Simulation summary

| Compound | Symmetry | Theory | Remark | Result |
|---|---|---|---|---|
| rhombohedral SnZnF6 | #148 | Boltzmann equation in the hybrid HSE06 | relaxed again to a volume 9% larger than its try's | share of the lattice thermal conductivity that is tunnelling between modes at 300 K by the Boltzmann equation in HSE06 11.54 %; ratio of the best direction's lattice thermal conductivity to the worst's at 300 K by the Boltzmann equation in HSE06 1.32; lattice thermal conductivity in its worst direction at 300 K by the Boltzmann equation in HSE06 2.86 W/(m K); mean width of the phonons, as a share of their frequency, in HSE06 at 300 K 4.0 %; mean lattice thermal conductivity in HSE06 at 300 K 3.17 W/(m K) |
| rhombohedral ScY3O6 | #148 | Boltzmann equation in the hybrid HSE06 | - | share of the lattice thermal conductivity that is tunnelling between modes at 300 K by the Boltzmann equation in HSE06 4.00 %; ratio of the best direction's lattice thermal conductivity to the worst's at 300 K by the Boltzmann equation in HSE06 1.10; lattice thermal conductivity in its worst direction at 300 K by the Boltzmann equation in HSE06 11.40 W/(m K); mean width of the phonons, as a share of their frequency, at 300 K by the Boltzmann equation in HSE06 1.50 %; mean lattice thermal conductivity in HSE06 at 300 K 12.2 W/(m K) |